* NpO2 (Fm-3m): HSE06 conventional cell volume (12 atoms) 158.6 Å³, volume per atom 13.22 Å³
* Ru3Ir2ZnSi4 (R-3m, rhombohedral): r2SCAN conventional cell volume (hexagonal axes, 30 atoms) 380.4 Å³, volume per atom 12.68 Å³
* PdNiB (Pmn21, orthorhombic): SevenNet-0 (machine-learned potential) conventional cell volume (6 atoms) 67.61 Å³, volume per atom 11.27 Å³
* MgZn7S8 (P3m1): SevenNet-l3i5 (machine-learned potential) conventional cell volume 329.9 Å³, number of atoms in the cell 16
* NaAlSi (P4/nmm, tetragonal): LDA conventional cell volume 118.7 Å³, number of atoms in the cell 6
* SrPdSb (P63/mmc, hexagonal): r2SCAN+rVV10 conventional cell volume 161.8 Å³, number of atoms in the cell 6, volume per atom 26.96 Å³
* Mg7Pr13Fe4 (R3m, rhombohedral): PBE conventional cell volume (hexagonal axes) 2010 Å³, number of formula units Z 3, volume per atom 27.91 Å³
* zinc-blende ZnS (F-43m): PBE conventional cell volume (8 atoms) 161.3 Å³
* NaHClBr (Cm, monoclinic): HSE06 conventional cell volume 220.7 Å³, number of atoms in the cell 8
* MoRh6Ga (P4/mmm, tetragonal): PBEsol conventional cell volume (Z = 1) 109.5 Å³
* PdNb2Se6 (C2/m, monoclinic): r2SCAN+rVV10 conventional cell volume 399.7 Å³, number of formula units Z 2
* 15R-SiC: PET-OMat-S (machine-learned potential) conventional cell volume (hexagonal axes, Z = 15) 330.6 Å³